First-principles data

At the HSE06 hybrid DFT level, Ba-site K in Ba5Si2N6 (No. 19) (position 4a, x/a = 0.17, y/b = 0.74, z/c = 0.23) (remark: further charges may be stable) shows a transition level above valence band (0/-1) of 0.55 eV and a transition level below conduction band (0/-1) of 1.93 eV.

According to r2SCAN meta-GGA, Hf-site Ba in monoclinic hafnium oxide (remark: the host may rearrange around Ba_Hf(+1); a lower state of Ba_Hf(+1) may be missing; the host may rearrange around Ba_Hf(0)) has a transition level above valence band (+1/0) of 0.14 eV.

According to r²SCAN with HSE06 band edges, Al-site Si in ZnAl2GeN4 (No. 121) has a transition level above valence band (+1/0) of 4.18 eV and a transition level below conduction band (+1/0) of 0.05 eV.

According to r²SCAN+rVV10 with HSE06 band edges, O-site N in Bi2S6O21 (No. 2) (2i Wyckoff site with reduced coordinates (0.27, 0.72, 0.44)) has a transition level above valence band (+1/0) of 0.75 eV, a transition level below conduction band (+1/0) of 5.27 eV, a transition level above valence band (0/-1) of 2.02 eV and a transition level below conduction band (0/-1) of 4.00 eV.

According to DD-RSH-CAM, a N vacancy in C17H16N2 (No. 2) (2i Wyckoff site with reduced coordinates (0.17, 0.87, 0.19)) has a transition level above valence band (+1/0) of 1.10 eV, a transition level below conduction band (+1/0) of 4.24 eV, a transition level above valence band (0/-1) of 4.28 eV and a transition level below conduction band (0/-1) of 1.05 eV.

At the HSE06 hybrid DFT level, Na-site Fe in NaPbB5O9 (No. 14) shows a transition level above valence band (-2/-3) of 5.74 eV and a transition level below conduction band (-2/-3) of 0.20 eV.

According to HSE06 hybrid DFT, a Bi-on-Ag antisite in AgBi2InS5 (No. 36) has a transition level above valence band (+2/-2) of 1.48 eV, a transition level below conduction band (+2/-2) of 0.38 eV, a transition level above valence band (-2/-4) of 1.65 eV and a transition level below conduction band (-2/-4) of 0.21 eV.

At the HSE06 hybrid DFT level, Si-site Ce in amorphous Hf16.67Si16.67O66.67 (at.%) (site-averaged) (remark: this method failed its lab check; a learned potential made the glass) shows a transition level above valence band (0/-1) of 3.38 eV and a transition level below conduction band (0/-1) of 2.56 eV.

At the HSE06 hybrid DFT level, a Sb interstitial in ordered In0.5Al0.5Sb (No. 160) shows a transition level above valence band (+1/0) of 0.46 eV, a transition level below conduction band (+1/0) of 0.70 eV, a transition level above valence band (0/-1) of 0.64 eV and a transition level below conduction band (0/-1) of 0.52 eV.

At the r²SCAN with HSE06 band edges level, a Ga interstitial in ordered In1.75Ga0.25O3 (No. 15) (remark: further charges may be stable) shows a transition level above valence band (+3/+2) of 2.44 eV, a transition level below conduction band (+3/+2) of 0.22 eV, a transition level above valence band (+2/+1) of 2.56 eV, a transition level below conduction band (+2/+1) of 0.10 eV, a transition level above valence band (+1/0) of 2.63 eV and a transition level below conduction band (+1/0) of 0.02 eV.

According to r²SCAN+rVV10 with HSE06 band edges, Te on Sb's site in Sr4SbAsO (I4mm) (remark: further charges may be stable) has a transition level above valence band (+1/0) of 1.73 eV and a transition level below conduction band (+1/0) of 0.01 eV.

According to PBE0, Y on Al's site next to a vacancy of Al in α-Al2O3 (R-3c) (remark: Y_Al–v_Al(+2) can rearrange into a lower defect; the host may rearrange around Y_Al–v_Al(+2); Y_Al–v_Al(+1) can rearrange into a lower defect; the host may rearrange around Y_Al–v_Al(+1); Y_Al–v_Al can rearrange into a lower defect) has a transition level above valence band (+2/+1) of 1.12 eV.

At the HSE06 hybrid DFT level, Sb-site Sn in half-Heusler yttrium platinum antimonide shows a transition level above valence band (0/-1) of 0.01 eV and a transition level below conduction band (0/-1) of 0.78 eV.

At the HSE06 hybrid DFT level, Ga-site Mg in ordered Ga0.5Al0.5Sb (No. 160) shows a transition level above valence band (0/-1) of 0.03 eV and a transition level below conduction band (0/-1) of 1.02 eV.

According to HSE06 hybrid DFT, an O interstitial in amorphous Al28.57Mg14.29O57.14 (at.%) (site-averaged) (remark: this method failed its lab check; a learned potential made the glass) has a transition level above valence band (0/-2) of 1.80 eV and a transition level below conduction band (0/-2) of 3.37 eV.

According to r²SCAN with HSE06 band edges, a N interstitial in Hf2ON2 (No. 139) (remark: further charges may be stable) has a transition level above valence band (+3/+1) of 0.43 eV, a transition level below conduction band (+3/+1) of 2.59 eV, a transition level above valence band (+1/0) of 0.48 eV, a transition level below conduction band (+1/0) of 2.55 eV, a transition level above valence band (0/-1) of 1.43 eV and a transition level below conduction band (0/-1) of 1.59 eV.

At the DD-RSH-CAM level, Na-site Tm in CsNaTe (No. 129) (remark: further charges may be stable; 4f levels left out) shows a transition level above valence band (+2/+1) of 2.90 eV and a transition level below conduction band (+2/+1) of 0.92 eV.

According to r²SCAN with HSE06 band edges, O-site N in AlTaO4 (aluminum tantalate) (No. 12) (4i Wyckoff site with reduced coordinates (0.36, 0, 0.3)) (remark: further charges may be stable) has a transition level above valence band (0/-1) of 2.41 eV and a transition level below conduction band (0/-1) of 3.33 eV.

At the HSE06 hybrid DFT level, a Se vacancy in ordered Sb2Se1.5S1.5 (No. 11) (atomic position 2e: 0.82, 0.25, 0.71) (remark: further charges may be stable) shows a transition level above valence band (+2/0) of 1.11 eV and a transition level below conduction band (+2/0) of 0.45 eV.

At the r²SCAN+rVV10 with HSE06 band edges level, Cd-site In in MgHgCd2Se4 (No. 121) (remark: further charges may be stable) shows a transition level above valence band (+1/0) of 1.59 eV and a transition level below conduction band (+1/0) of 0.01 eV.

According to r²SCAN+rVV10 with HSE06 band edges, an Ag-on-Cd antisite in Ag2CdSiTe4 (No. 121) has a transition level above valence band (0/-1) of 0.04 eV and a transition level below conduction band (0/-1) of 1.07 eV.

According to r²SCAN with HSE06 band edges, a La vacancy in La3ONS2 (No. 12) (4i Wyckoff site with reduced coordinates (0.2, 0, 0.67)) has a transition level above valence band (+3/+2) of 0.58 eV, a transition level below conduction band (+3/+2) of 2.35 eV, a transition level above valence band (+2/+1) of 0.89 eV, a transition level below conduction band (+2/+1) of 2.04 eV, a transition level above valence band (+1/0) of 1.12 eV and a transition level below conduction band (+1/0) of 1.80 eV.

According to r²SCAN with HSE06 band edges, O-site N in pyrochlore lanthanum hafnate (No. 227) (position 8a, x/a = 0.12, y/b = 0.12, z/c = 0.12) has a transition level above valence band (+3/+2) of 0.67 eV, a transition level below conduction band (+3/+2) of 5.31 eV, a transition level above valence band (0/-1) of 1.56 eV and a transition level below conduction band (0/-1) of 4.42 eV.

According to r²SCAN with HSE06 band edges, interstitial H in Hf7ZrO16 (P-1) has a transition level above valence band (+1/-1) of 3.83 eV and a transition level below conduction band (+1/-1) of 1.76 eV.